Computed values

Hf2NbRh (P4/mmm) by r²SCAN → ε′(633 nm) -7.0, imaginary permittivity ε″ at 633 nm 18
LiCd2InTe3Se (Cm) by PET-MAD-S 1.6+D3(BJ) (machine-learned potential) → polycrystalline transverse sound velocity 1.589 km/s, θD^el 167.7 K
zirconium orthogermanate (ZrGeO4) (No. 141) by HSE06 → theoretical band-gap energy 6.4 eV
Bi2Mg4O9 (No. 165), 300 K by r²SCAN → a-axis phonon thermal conductivity κph 7.5 W m⁻¹ K⁻¹, lattice thermal conductivity along the b axis 7.5 W m⁻¹ K⁻¹, c-axis lattice thermal conductivity 9.1 W m⁻¹ K⁻¹